{"compound": "MgRh3(221) surface", "space_group": "Pm-3m", "method": "r2SCAN meta-GGA", "vacuum work function [eV]": 4.42}
{"compound": "SrCaPd2Zn(101) surface", "space_group": "Imm2", "system": "half a layer of Zn termination above Sr", "method": "r2SCAN meta-GGA", "vacuum work function [eV]": 2.56}
{"compound": "La2Rh2Ga(110) surface", "space_group": "Cmce", "system": "LaRh termination above LaRh", "method": "r2SCAN meta-GGA", "vacuum work function [eV]": 2.81}
{"compound": "NbC", "space_group": "P63/mmc", "system": "(10-11) surface, ending in half a plane of Nb over C (out of 3 C), C, half a plane of Nb, C, Nb, 2 Nb and 3 C", "method": "r2SCAN meta-GGA", "vacuum work function [eV]": 3.59, "lab value": "NbC (Fm-3m): work function = 4.02 eV (298 K)"}